HSE06 hybrid DFT predicts that BaCaGa4O8 (space group Imm2) has a volume of the unit cell of 393.1 Å³ and a number of formula units Z of 2.
r2SCAN meta-GGA predicts that CaCoB<sub>2</sub>O<sub>6</sub> (space group R-3) has a volume of the unit cell (hexagonal axes) of 293.1 Å³ and a number of atoms in the cell of 30.
HSE06 hybrid DFT predicts that PdRb<sub>2</sub>Se<sub>2</sub> (space group Immm) has a volume of the unit cell (Z = 2) of 298.4 Å³.
r2SCAN meta-GGA predicts that In<sub>3</sub>KS<sub>4</sub> (space group R-3m) has a volume of the unit cell (hexagonal axes, Z = 3) of 572.4 Å³.
PET-MAD-S 1.6 (machine-learned potential) predicts that cinnabar CdTe (space group P3121) has a volume of the unit cell of 188.3 Å³ and a number of atoms in the cell of 6.
HSE06 hybrid DFT gives SnAu<sub>5</sub>As<sub>2</sub> (space group Immm) a volume of the unit cell of 318.6 Å³ and a number of formula units Z of 2.
DFT (PBEsol) gives RuMnP<sub>4</sub> (space group P2/m) a volume of the unit cell of 81.74 Å³ and a number of atoms in the cell of 6.
r2SCAN+D3(BJ) gives TiSeHI (space group R3m) a volume of the unit cell (hexagonal axes, Z = 3) of 221.6 Å³ and a volume per atom of 18.46 Å³.